Computed values

Task: estimate the r2SCAN result for the (110) L12 Ni3Fe surface (space group Pm-3m, No. 221) (top layer a half-occupied layer of Ni, then FeNi).
Answer: local moment on the nickel atoms nearest the surface 0.87 Bohr magnetons and local moment on the iron atoms nearest the surface 3.26 Bohr magnetons

Task: estimate the HSE06 result for ZrLaAs (space group P4/nmm, No. 129).
Answer: lowest q = 0 optical phonon frequency ν_opt (minus sign if imaginary) 89.24 1/cm

Task: estimate the r2SCAN result for the amorphous ZrO2/crystalline Hf3AlN4 interface, with 7 interfacial O atoms per nm² (remark: a learned potential made the glass; this method failed its lab check).
Answer: effective metal work function 3.854 eV

Q: What does r2SCAN give for Pd2Y2Si (space group C2/c, No. 15)?
A: The hyperbolic bandwidth is 0.00 eV and the ⟨ε_2^inter⟩ (800–2500 nm) is 38.

Task: estimate the HSE06 result for SnMnTl2Te4 (space group I-42m, No. 121) (+2% biaxial strain in the (001) plane, other dimensions held).
Answer: calculated band gap 1.22 eV

Task: estimate the r2SCAN result for the 193Ir Mössbauer spectrum of La2TaIr4Ge3 (space group P-4m2).
Answer: mean IS (vs. metallic Ir) 0.38 mm/s

Q: What does r2SCAN+rVV10 give for CsGa5Sb6 (space group Pnn2)?
A: The volume per atom is 31.5 Å³ per atom.

Q: What does r2SCAN give for Co2MoTa3 (space group Fmm2, No. 42)?
A: The free-carrier plasma frequency is 3.20 eV, the √⟨v_F²⟩ is 2.71 ×10⁵ m/s, the ρ·λ is 14.0 ×10⁻¹⁶ Ω m², the ħω_p,min is 3.04 eV, the ω_p,max is 3.36 eV and the electrical resistivity times electron mean free path (ρ·λ) for transport along the best axis is 12.8 ×10⁻¹⁶ Ω m².

Q: What does r2SCAN give for Fe2CoRhP2 (space group Pmc21)?
A: The principal EFG component V_zz at the Co site is 1.14 ×10²¹ V/m², the EFG asymmetry parameter η at the Co site is 0.74, the abs(C_Q) for Co is 11.6 MHz, the highest NQR transition frequency for Co is 2.33 MHz, the principal EFG component V_zz at the Rh site is -1.77 ×10²¹ V/m² and the EFG asymmetry parameter η at the Rh site is 0.50.

Task: estimate the r2SCAN+rVV10 result for C8H12Br2O (space group P-1, No. 2).
Answer: calculated band gap 4.72 eV

Q: What does r2SCAN give for Co3TbB2 (space group P6/mmm, No. 191)?
A: The unscreened Drude plasma frequency ħω_p is 3.04 eV, the energy of the lowest plasmon mode is 13.79 eV, the −ε′/ε″ (633 nm) is 0.01, the solar absorptance α_s (opaque) is 44 %, the T_lum (film thickness 10 nm) is 24 % and the ⟨ε_2^inter⟩ (800–2500 nm) is 34.

Task: estimate the r2SCAN result for kagome iron monostannide.
Answer: Fermi-level density of states g(E_F) in the presence of SOC 0.46 per eV per atom

Task: estimate the r2SCAN result for Zr2MgO5 (space group Cmcm, No. 63).
Answer: frequency of the highest polar LO mode 807 1/cm

Task: estimate the r2SCAN+rVV10 with HSE06 band edges result for Nb(110)/LaAlO3(10−10).
Answer: n-SBH 1.30 eV

Task: estimate the PBEsol result for Nb2VPt (space group P42/mmc).
Answer: D(E) averaged from about 0.4 eV below to about 0.4 eV above E_F 1.176 states/eV per atom, spin polarization around the Fermi energy 2.95 % and maximum local spin moment 0.163 Bohr magnetons

Q: What does r2SCAN+U and HSE06 give for MoVSc2O6 (space group R3, No. 146)?
A: The low-frequency dielectric constant is 15.3.